Simulation summary

1. C14 Al2Zr (space group P6_3/mmc): OFR2 net spin moment 0.00 μB per atom